When YLaSi₂ (Amm2, orthorhombic) is calculated with SCAN, the V/N is 23.7 Å^3/atom. We ran r2SCAN on BiPd₃O₆ (Cmmm, orthorhombic) and found that its V/N is 12.4 Å^3/atom. We ran vdW-DF-cx on CaZn2In (P4/mmm) and found that its V/N is 20.9 Å^3/atom. When Cd₈S₆TeSe (Pm, monoclinic) is calculated with PBEsol, the V/N is 26.3 Å^3/atom. We ran r²SCAN+U on NiP₂O₇ (P2₁, monoclinic) and found that its V/N is 11.3 Å^3/atom. When AgCu2Bi4 (R-3m) is calculated with HSE06, the V/N is 24.7 Å^3/atom. When TlCu₂InCl₆ (R3̄, rhombohedral) (pressurized to 2 GPa) is calculated with vdW-DF-cx (remark: doubtful: it relaxed to a cell whose proportions differ from the given one's by over 8%), the V/N is 24.4 Å^3/atom. We ran r²SCAN+rVV10 on tantalum triselenide (TaSe₃) (P2₁/m, monoclinic) and found that its V/N is 21.7 Å^3/atom.